crystal, symmetry, system, method, adsorption energy of O by RPBE [eV]
Ti₂BeB₃, "Pmm2, no. 25", (111) surface plane, RPBE, -2.43